Calculated properties

When Mg2RhBi (space group P4/mmm) is calculated with r²SCAN, the width of hyperbolic range is 0.00 eV and the mean interband ε2 from 800 to 2500 nm is 28. When SrPtAuAl2 (space group P4/nmm) is calculated with r²SCAN, the width of hyperbolic range is 0.00 eV and the mean interband ε2 from 800 to 2500 nm is 47. When NiZnSi (space group Pnma) is calculated with r²SCAN, the width of hyperbolic range is 0.00 eV and the mean interband ε2 from 800 to 2500 nm is 43. We ran r²SCAN on ScMg2In (space group P4/mmm) and found that its width of hyperbolic range is 0.00 eV and its mean interband ε2 from 800 to 2500 nm is 20.